DFT results

LuZrZn₆ (P6̄m2) | r2SCAN meta-GGA | ΔEf -0.31 eV per atom
Ni₄O(PO₄)₂ (P1̄) | r2SCAN+U | ΔEf -1.85 eV per atom
Pt4Cu8Be36H (P1), no spin | r2SCAN meta-GGA | ΔEf -0.23 eV per atom
Y₁₁Fe₄In₉ (Cmmm) | r2SCAN meta-GGA | ΔEf -0.41 eV per atom
lead nickel tungstate (Pb₂NiWO₆) (Fm3̄m) | r2SCAN+U | ΔEf -1.69 eV per atom
TiAl₁₂ (Im3̄) | r2SCAN meta-GGA | ΔEf -0.06 eV per atom
Ag₃Cd₂BiO₆ (C2/m) | HSE06 hybrid DFT | ΔEf -0.66 eV per atom
NaCuF₄ (I4/mcm) | r2SCAN meta-GGA | ΔEf -2.13 eV per atom
SiI2 (P-3m1) | r2SCAN+rVV10 | ΔEf -0.04 eV per atom
AgZnAlSe₃ (Cc) | DFT (PBEsol) | ΔEf -0.59 eV per atom
TiCu₄Al₃ (I4/mmm) | HSE06 hybrid DFT (remark: doubtful: it relaxed to a cell whose proportions differ from the given one's by over 8%) | ΔEf -0.20 eV per atom
Sr₃Ca₂Ga₂ (C2/m) | r2SCAN meta-GGA | ΔEf -0.28 eV per atom
CsYBeTe3 (Cmcm) | r2SCAN+rVV10 | ΔEf -1.25 eV per atom
FeRh₃ (Cmmm) | r2SCAN meta-GGA | ΔEf -0.10 eV per atom
spinel LiV₂O₄ | r2SCAN meta-GGA | ΔEf -2.61 eV per atom
Mo₂TiS₃Se₃ (P3m1) | DFT-LDA (remark: doubtful: it includes the strain energy of another functional's geometry) | ΔEf -0.82 eV per atom
Y₃MgCu₈ (R3m) | r2SCAN meta-GGA | ΔEf -0.17 eV per atom
Pd5SnGe (P4/mmm) | r2SCAN meta-GGA | ΔEf -0.53 eV per atom
C₂H₉N₄O₄P (Cc) | HSE06+D3(BJ) (remark: doubtful: it includes the strain energy of another functional's geometry) | ΔEf -0.82 eV per atom
PdTe₁₅O₃₁ (P1) | HSE06+D3 | ΔEf -0.94 eV per atom
MgNi2Sb (Fm-3m) | DFT-LDA (remark: doubtful: it includes the strain energy of another functional's geometry) | ΔEf -0.26 eV per atom
ordered Hf₀.₅Ti₂.₅Ga₂ (P4/m) | SCAN (remark: doubtful: it includes the strain energy of another functional's geometry) | ΔEf -0.49 eV per atom
ordered BaHf₀.₅Zr₀.₅Au₂Ga₂ (Imm2) | r2SCAN meta-GGA | ΔEf -0.70 eV per atom
K₂PO₂N (Cmcm) | r2SCAN meta-GGA | ΔEf -1.81 eV per atom
Cu2CdSnTe2S2 (Fmm2) | PET-OMat-S (machine-learned potential) | ΔEf -0.29 eV per atom
In3GaO6 (R3) | MACE-MPA-0 (machine-learned potential) | ΔEf -1.77 eV per atom
Bi₇O₅F₁₁ (C2) | DFT-LDA | ΔEf -2.28 eV per atom
Ni3Si2 (Pnma) | r2SCAN meta-GGA | ΔEf -0.47 eV per atom [experiment: Ni3Si2 (orthorhombic, Cmc21): formation enthalpy = -224 kJ/mol (298 K)]
lithiophilite (lithium manganese phosphate) | r2SCAN+U | ΔEf -2.53 eV per atom
Pb₂ScAlSe₅ (Cmc2₁) | r2SCAN+rVV10 | ΔEf -1.14 eV per atom
Ti₂TeSe₆ (C2/m) | r2SCAN+D3(BJ) | ΔEf -0.84 eV per atom
MgAg2TiS4 (I-42m) | vdW-DF3-opt1 | ΔEf -0.94 eV per atom